Calculated properties

We ran r2SCAN on tetragonal Zr2IrGa2 [No. 128] and found that its volume of the unit cell is 351.0 Å³, its number of formula units Z is 4 and its volume per atom is 17.55 Å³.

When weberite-type Ca2Sb2O7 is calculated with r2SCAN, the volume of the unit cell is 559.7 Å³ and the number of atoms in the cell is 44.

When WC-type HfN is calculated with MACE-MPA-0 (machine-learned potential), the volume of the unit cell (Z = 1) is 23.80 Å³.

We ran PET-OMat-S (machine-learned potential) on hexagonal MoP and found that its volume of the unit cell is 29.00 Å³ and its number of atoms in the cell is 2.

We ran PBEsol on cubic Zn3Y [No. 221] and found that its volume of the unit cell is 73.60 Å³, its number of atoms in the cell is 4 and its volume per atom is 18.40 Å³.

We ran PBE on trigonal AlB2P2As [No. 156] and found that its volume of the unit cell is 92.33 Å³ and its number of atoms in the cell is 6.

We ran PBE on rock-salt TaC [Fm-3m] and found that its volume of the unit cell (8 atoms) is 89.82 Å³.

When orthorhombic Pb3ZrTi2O9 [No. 25] is calculated with r2SCAN, the volume of the unit cell (Z = 1) is 204.2 Å³ and the volume per atom is 13.61 Å³.